## K$_{2}$AgAs (Cmcm), conduction electrons
r2SCAN+SOC results
maximum S²σ/τ at 300 K for abs(S) ≥ 100 μV/K: 4.0 ×10¹⁰ W/(m K² s)
maximum S²σ/τ at 600 K for abs(S) ≥ 100 μV/K: 14 ×10¹⁰ W/(m K² s)
maximum S²σ/τ at 900 K for abs(S) ≥ 100 μV/K: 37 ×10¹⁰ W/(m K² s)

## CaAgVO4 (Pnma), holes
r2SCAN+SOC results
maximum PF/τ at 300 K: 22 ×10¹⁰ W/(m K² s)
maximum PF/τ at 600 K: 39 ×10¹⁰ W/(m K² s)
maximum PF/τ at 900 K: 45 ×10¹⁰ W/(m K² s)

## orthorhombic BWO (Pca2$_{1}$), holes
r2SCAN+SOC results
maximum PF/τ at 300 K: 8.5 ×10¹⁰ W/(m K² s)
maximum PF/τ at 600 K: 16 ×10¹⁰ W/(m K² s)
maximum PF/τ at 900 K: 19 ×10¹⁰ W/(m K² s)

## Li$_{4}$SeO$_{5}$ (C2/c), conduction electrons
r2SCAN+SOC results
maximum PF/τ at 300 K: 3.5 ×10¹⁰ W/(m K² s)
maximum PF/τ at 600 K: 9.5 ×10¹⁰ W/(m K² s)
maximum PF/τ at 900 K: 16 ×10¹⁰ W/(m K² s)

## Ca$_{4}$BiSbS (I4mm), conduction electrons
r2SCAN+SOC results
remark: The undoped crystal's own electrons and holes change the coefficient by 10 μV/K or more up to 10¹⁸ per cm³ at 900 K, and the second set's often at heavier doping and lower temperature too. Those values hang on the gap, and on giving electrons and holes the same relaxation time. r2SCAN usually makes a gap too narrow
maximum S²σ/τ at 300 K for abs(S) ≥ 100 μV/K: 6.9 ×10¹⁰ W/(m K² s)

## Ag$_{2}$CdSiTe$_{2}$Se$_{2}$ (Fmm2), conduction electrons
r2SCAN+SOC results
remark: The undoped crystal's own electrons and holes change the coefficient by 10 μV/K or more up to 10¹⁸ per cm³ at 600 K and up to 10¹⁸ at 900 K, and the second set's often at heavier doping and lower temperature too. Those values hang on the gap, and on giving electrons and holes the same relaxation time. r2SCAN usually makes a gap too narrow. HSE06 gives these bands a gap of 0.91 eV
maximum S²σ/τ at 300 K for abs(S) ≥ 100 μV/K: 1.2 ×10¹⁰ W/(m K² s)
maximum S²σ/τ at 600 K for abs(S) ≥ 100 μV/K: 4.0 ×10¹⁰ W/(m K² s)
maximum S²σ/τ at 900 K for abs(S) ≥ 100 μV/K: 16 ×10¹⁰ W/(m K² s)

## ordered AgInTe$_{1.5}$S$_{0.5}$ (C2), conduction electrons
HSE06+SOC results
maximum PF/τ at 300 K: 1.2 ×10¹⁰ W/(m K² s)
maximum PF/τ at 600 K: 3.4 ×10¹⁰ W/(m K² s)
maximum PF/τ at 900 K: 6.1 ×10¹⁰ W/(m K² s)

## soddyite (U$_{2}$SiO$_{8}$·2H$_{2}$O), conduction electrons
HSE06+SOC results
remark: The electrons are so heavy that they may hop rather than move in bands, which the calculation assumes
maximum PF/τ at 300 K: 5.0 ×10¹⁰ W/(m K² s)
maximum PF/τ at 600 K: 5.6 ×10¹⁰ W/(m K² s)
maximum PF/τ at 900 K: 4.8 ×10¹⁰ W/(m K² s)

## BiMg2O2(AsO4) (Cmcm), holes
r2SCAN+SOC results
maximum PF/τ at 300 K: 17 ×10¹⁰ W/(m K² s)
maximum PF/τ at 600 K: 26 ×10¹⁰ W/(m K² s)
maximum PF/τ at 900 K: 29 ×10¹⁰ W/(m K² s)

## half-Heusler ErPtSb, holes
hybrid DFT (HSE06) results
maximum PF/τ at 300 K: 9.9 ×10¹⁰ W/(m K² s)
maximum PF/τ at 600 K: 26 ×10¹⁰ W/(m K² s)
maximum PF/τ at 900 K: 46 ×10¹⁰ W/(m K² s)

## Cu$_{2}$ZnSiSe$_{3}$S (Cm), conduction electrons
HSE06+SOC results
maximum PF/τ at 300 K: 4.0 ×10¹⁰ W/(m K² s)
maximum PF/τ at 600 K: 15 ×10¹⁰ W/(m K² s)
maximum PF/τ at 900 K: 31 ×10¹⁰ W/(m K² s)

## barium hexafluoroantimonate (P$\bar{1}$), conduction electrons
r2SCAN+SOC results
maximum PF/τ at 300 K: 3.6 ×10¹⁰ W/(m K² s)
maximum PF/τ at 600 K: 9.5 ×10¹⁰ W/(m K² s)
maximum PF/τ at 900 K: 15 ×10¹⁰ W/(m K² s)

## molybdic oxide (P4/nmm), holes
HSE06+SOC results
maximum PF/τ at 300 K: 15 ×10¹⁰ W/(m K² s)
maximum PF/τ at 600 K: 29 ×10¹⁰ W/(m K² s)
maximum PF/τ at 900 K: 42 ×10¹⁰ W/(m K² s)

## ordered CuGaTe$_{1.5}$Se$_{0.5}$ (C2), holes
HSE06+SOC results
maximum PF/τ at 300 K: 5.2 ×10¹⁰ W/(m K² s)
maximum PF/τ at 600 K: 18 ×10¹⁰ W/(m K² s)
maximum PF/τ at 900 K: 38 ×10¹⁰ W/(m K² s)

## Cu(NH3)2Br (C2/c), electrons
HSE06+SOC results
maximum PF/τ at 300 K: 3.0 ×10¹⁰ W/(m K² s)
maximum PF/τ at 600 K: 8.2 ×10¹⁰ W/(m K² s)
maximum PF/τ at 900 K: 15 ×10¹⁰ W/(m K² s)

## ordered Mg$_{0.25}$Zn$_{0.75}$Te (I$\bar{4}$2m), conduction electrons
r2SCAN+SOC results
maximum S²σ/τ at 300 K for abs(S) ≥ 100 μV/K: 1.5 ×10¹⁰ W/(m K² s)
maximum S²σ/τ at 600 K for abs(S) ≥ 100 μV/K: 14 ×10¹⁰ W/(m K² s)
maximum S²σ/τ at 900 K for abs(S) ≥ 100 μV/K: 37 ×10¹⁰ W/(m K² s)

## luzonite-type In$_{0.75}$Ga$_{0.25}$As (P$\bar{4}$3m), holes
HSE06+SOC results
maximum S²σ/τ at 300 K for abs(S) ≥ 100 μV/K: 5.7 ×10¹⁰ W/(m K² s)
maximum S²σ/τ at 600 K for abs(S) ≥ 100 μV/K: 24 ×10¹⁰ W/(m K² s)

## La$_{3}$InO$_{6}$ (Cmc2$_{1}$), conduction electrons
HSE06+SOC results
maximum PF/τ at 300 K: 3.0 ×10¹⁰ W/(m K² s)
maximum PF/τ at 600 K: 8.0 ×10¹⁰ W/(m K² s)
maximum PF/τ at 900 K: 14 ×10¹⁰ W/(m K² s)

## AgCuCdGeSe$_{4}$ (I$\bar{4}$), conduction electrons
HSE06+SOC results
maximum S²σ/τ at 900 K for abs(S) ≥ 100 μV/K: 6.2 ×10¹⁰ W/(m K² s)

## Sr$_{6}$TiO$_{8}$ (Fm$\bar{3}$m), conduction electrons
r2SCAN+SOC results
maximum PF/τ at 300 K: 18 ×10¹⁰ W/(m K² s)
maximum PF/τ at 600 K: 35 ×10¹⁰ W/(m K² s)
maximum PF/τ at 900 K: 39 ×10¹⁰ W/(m K² s)

## half-Heusler LiInSn (F$\bar{4}$3m), holes
HSE06+SOC results
maximum PF/τ at 300 K: 6.2 ×10¹⁰ W/(m K² s)
maximum PF/τ at 600 K: 20 ×10¹⁰ W/(m K² s)
maximum PF/τ at 900 K: 37 ×10¹⁰ W/(m K² s)

## SrSnSe$_{2}$ (Cm), conduction electrons
HSE06+SOC results
maximum PF/τ at 300 K: 4.5 ×10¹⁰ W/(m K² s)
maximum PF/τ at 600 K: 18 ×10¹⁰ W/(m K² s)
maximum PF/τ at 900 K: 42 ×10¹⁰ W/(m K² s)

## In2(CN2)3 (R-3c), electrons
r2SCAN+SOC results
maximum PF/τ at 300 K: 4.7 ×10¹⁰ W/(m K² s)
maximum PF/τ at 600 K: 13 ×10¹⁰ W/(m K² s)
maximum PF/τ at 900 K: 23 ×10¹⁰ W/(m K² s)

## RbNaS (P4/nmm), holes
r2SCAN+SOC results
maximum PF/τ at 300 K: 9.1 ×10¹⁰ W/(m K² s)
maximum PF/τ at 600 K: 24 ×10¹⁰ W/(m K² s)
maximum PF/τ at 900 K: 33 ×10¹⁰ W/(m K² s)